Simulation summary

With DFT (r2SCAN), we obtain for P3 Si1 Ti2 (space group P$\bar{4}$m2, No. 115) an unscreened Drude plasma frequency ħω_p of 3.78 eV, an unscreened plasma energy (minimum over polarisation directions) of 1.59 eV, an energy of the lowest plasmon mode of 20.22 eV, a solar absorptance at zero transmittance of 49 %, a T$_{vis}$ of a 10 nm film of 16 % and a hyperbolic bandwidth of 0.00 eV. With r²SCAN+rVV10, we obtain for NdSbTe (space group P4/nmm) an unscreened Drude plasma frequency ħω_p of 4.20 eV, an unscreened plasma energy (minimum over polarisation directions) of 1.10 eV, an energy of the lowest plasmon mode of 15.73 eV, a solar absorptance at zero transmittance of 52 %, a T$_{vis}$ of a 10 nm film of 53 % and a hyperbolic bandwidth of 0.43 eV. Calculations on SrCu2Ga2Al (space group Cmcm) with DFT (r2SCAN) yield an unscreened Drude plasma frequency ħω_p of 3.27 eV, an unscreened plasma energy (minimum over polarisation directions) of 2.42 eV, an energy of the lowest plasmon mode of 13.37 eV, a solar absorptance at zero transmittance of 40 %, a T$_{vis}$ of a 10 nm film of 16 % and a hyperbolic bandwidth of 0.00 eV. With DFT (r2SCAN), we obtain for Al1 Pd1 Rh1 Zr1 (space group I$\bar{4}$m2, No. 119) an unscreened Drude plasma frequency ħω_p of 2.14 eV, an unscreened plasma energy (minimum over polarisation directions) of 1.80 eV, an energy of the lowest plasmon mode of 15.64 eV, a solar absorptance at zero transmittance of 47 %, a T$_{vis}$ of a 10 nm film of 20 % and a hyperbolic bandwidth of 0.00 eV. With DFT (r2SCAN), we obtain for PaP2 (space group P4/nmm) an unscreened Drude plasma frequency ħω_p of 4.15 eV, an unscreened plasma energy (minimum over polarisation directions) of 1.67 eV, an energy of the lowest plasmon mode of 18.11 eV, a solar absorptance at zero transmittance of 48 %, a T$_{vis}$ of a 10 nm film of 18 % and a hyperbolic bandwidth of 0.11 eV. With r²SCAN+rVV10, we obtain for In1 K2 Te2 (space group Cmc2$_1$, No. 36) an unscreened Drude plasma frequency ħω_p of 2.73 eV, an unscreened plasma energy (minimum over polarisation directions) of 0.20 eV, an energy of the lowest plasmon mode of 10.79 eV, an interband threshold energy E$_{ib}$ of 1.60 eV, a solar absorptance at zero transmittance of 69 % and a T$_{vis}$ of a 10 nm film of 74 %. Calculations on Au1 Pd9 Zr2 (space group P4/mmm, No. 123) with DFT (r2SCAN) yield an unscreened Drude plasma frequency ħω_p of 3.92 eV, an unscreened plasma energy (minimum over polarisation directions) of 2.13 eV, an energy of the lowest plasmon mode of 8.98 eV, a solar absorptance at zero transmittance of 43 %, a T$_{vis}$ of a 10 nm film of 10 % and a hyperbolic bandwidth of 0.00 eV. Calculations on Ag1 Ca6 Ga2 (space group P4$_2$/mnm, No. 136) with DFT (r2SCAN) yield an unscreened Drude plasma frequency ħω_p of 1.77 eV, an unscreened plasma energy (minimum over polarisation directions) of 1.32 eV, an energy of the lowest plasmon mode of 10.57 eV, a plasmonic quality factor −ε$_1$/ε$_2$ at 633 nm of 0.89, a solar absorptance at zero transmittance of 34 % and a T$_{vis}$ of a 10 nm film of 38 %.